First-principles data

In the lab, Ca3Sb2 (phase not stated) shows a formation enthalpy of -1.509 eV/atom (298 K). According to r²SCAN+rVV10, Ca3Sb2 (calcium antimonide) (Pnma, No. 62) has an enthalpy of formation of -1.22 eV per atom.
According to r²SCAN+rVV10, LaGaSe2 (C2, No. 5) has a stiffness coefficient c11 of 126 GPa, a stiffness coefficient c12 of 19.7 GPa, a stiffness coefficient c13 of 35.3 GPa, a stiffness coefficient c22 of 133 GPa, a stiffness coefficient c23 of 37.3 GPa and a stiffness coefficient c33 of 138 GPa.
According to r²SCAN, V4AuC2Sb (P-6m2, No. 187) has a net spin moment with SOC of 0.73 μB per formula unit.
At the r²SCAN+rVV10 with HSE06 band edges level, Al incorporated on the Zr sublattice in Cs2Ac2ZrSe6 (C2/m, No. 12) (under the most favorable growth conditions for the defect) shows a defect formation energy of the +3 charge state for EF at the valence band edge of 0.62 eV, a defect formation energy of the +2 charge state for EF at the valence band edge of 0.90 eV, a defect formation energy of the +1 charge state for EF at the valence band edge of 1.39 eV, a defect formation energy of the 0 charge state for EF at the valence band edge of 1.96 eV and a defect formation energy of the -1 charge state for EF at the valence band edge of 3.07 eV.